Simulation summary

C₁₂H₂₂Co₅O₁₄ (space group P1̄, No. 2) by r2SCAN+rVV10 => effective mass mn* for electrons 16° away from [110] 24 mₑ, effective mass mn* for electrons 10° away from [11̄0] 40 mₑ
HoScS₃ (space group Pnma, No. 62) by r2SCAN => electron effective mass along the c axis 0.84 mₑ, electron effective mass along the b axis 1.2 mₑ, conduction-band effective mass along a 2.0 mₑ
TlSn₂Cl₅ (space group I4/mcm, No. 140) by r2SCAN+rVV10 => me* (∥ ab) 0.41 mₑ
FrReF8 (space group P4/nmm) by r2SCAN => electron effective mass along the c axis 5.4 mₑ